First-principles data

According to BLYP, FeIr3PtNi3 (P-4m2) (remark: doubtful) has a volume of the unit cell (8 atoms) of 109.3 Å³.

At the r²SCAN level, FrAgF4 (Immm) shows a unit cell volume of 456.2 Å³ and a number of formula units Z of 4.

At the r²SCAN level, Hf3Ir2PdAl3 (P-62m) shows a volume of the unit cell of 153.4 Å³ and a number of atoms in the cell of 9.

According to GGA-PBEsol, Zn5S4Se (Cm) has a volume of the conventional unit cell of 397.1 Å³ and a number of atoms in the cell of 20.